## Pd4BH2 [Cmmm]
r²SCAN with the coupling to phonons results
r2SCAN Sommerfeld coefficient: 4.49 mJ/(mol K²)

## CaTh3P4 [Cmmm]
r²SCAN with the coupling to phonons results
r2SCAN Sommerfeld coefficient: 8.75 mJ/(mol K²)